Simulation summary

| formula | space group | theory | result |
|---|---|---|---|
| tetragonal HfScZn4 | P4/mmm | r2SCAN+SOC | unit cell volume 99.26 Å³; number of atoms in the cell 6 |
| SnGeSe | P4/nmm | PET-MAD-S 1.6 (machine-learned potential) | unit cell volume 149.4 Å³; number of atoms in the cell 6 |
| ZrTe3O8 | Ia-3 | HSE06 | unit cell volume 1509 Å³; number of atoms in the cell 96 |
| tetragonal Cu3HfRhTi | P4mm | r2SCAN | unit cell volume (Z = 1) 86.24 Å³ |